DFT results

## Mn2Fe5Pt3 (space group P2/m)
r²SCAN results
remark: another spin order may be lower
magnetic moment: 22.37 μB/formula unit

## ceria (CeO₂)
r²SCAN results
total spin moment: 0.00 μB per formula unit

## BaOs2B2 (space group I4/mmm)
r²SCAN results
remark: the magnetic order is undecided
net magnetic moment: 0.31 μB per formula unit

## AgRu(PO₄)₂ (space group No. 12)
r²SCAN results
total magnetic moment per formula unit: 0.00 μB

## Ba₃ZnGe₂ (space group No. 62)
r2SCAN+rVV10 results
magnetic moment: 0.00 μB per formula unit

## Na7Co2O6 (space group C2/c)
revPBE+D3 results
remark: in its own antiferromagnetic order
magnetic moment: 0.00 μB per formula unit

## HfTe6 (space group C2/m)
r2SCAN+D4 results
total spin moment: 0.00 μB per formula unit

## NaLaTaVO6 (space group Pc)
r2SCAN+U results
net magnetic moment: 0.00 μB per formula unit

## VRuIrGa (space group No. 216)
r²SCAN results
total magnetic moment: 1.00 μB per formula unit

## Td-tungsten ditelluride
MS2 results
total magnetic moment per formula unit: 0.00 μB

## Y3Si5 (space group P-62m)
PBE results
total spin moment: 0.00 μB per formula unit

## Ba₃Y₄O₉ (space group No. 148)
r2SCAN+rVV10 results
total spin moment per formula unit: 0.00 μB

## Hg₃(BF₄)AsS (space group No. 156)
r2SCAN+rVV10 results
net moment per formula unit: 0.00 μB

## CuPd₄O₈ (space group No. 160)
WC results
total magnetic moment per formula unit: 0.00 μB

## EuCdSn (space group P63mc)
HISS results
total magnetic moment: 7.03 μB per formula unit

## LiCrTiS₄ (space group No. 10)
r2SCAN+rVV10 results
magnetic moment: 0.00 μB per formula unit

## LaCu4Ag (space group Cmmm)
r²SCAN results
total magnetic moment: 0.00 μB/formula unit

## Ti₄VO₅ (space group No. 12)
r²SCAN results
total spin moment per formula unit: 0.00 μB

## Na₂WS₄ (space group No. 121)
r²SCAN results
total magnetic moment: 0.00 μB/formula unit

## ScVO₃ (space group No. 148)
r²SCAN results
remark: the magnetic order is undecided
net moment per formula unit: 0.00 μB

## CrWF₆ (space group No. 148)
r2SCAN+rVV10 results
total magnetization: 6.0 μB per formula unit

## silver aluminum telluride (AgAlTe₂) (space group No. 122)
HSEsol results
magnetic moment: 0.00 μB per formula unit

## K₄Sr₃Bi(CO₃)₄SF₃ (space group No. 25)
rev-vdW-DF2 results
net magnetic moment: 0.00 μB per formula unit

## 1T-rhodium ditelluride (space group No. 164)
r2SCAN+D4 results
net moment: 0.00 μB/formula unit